Simulation summary

A (10-10) slab of hexagonal YNi3Sn2 (P-62m) was studied in DFT (r2SCAN), where its molecular CH4 adsorption energy (DFT, r2SCAN) equals -0.15 eV.